Computed values

| Crystal | Space group | Method | Volume [Å³ per atom] |
|---|---|---|---|
| CdCu2SiTeSe3 | Cm | r2SCAN+rVV10 | 23.4 |